DFT results

[PBEsol] monoclinic InBiS3 [P21/m, #11]: average distance d_avg from Bi to the 6 nearest atoms = 2.823 Å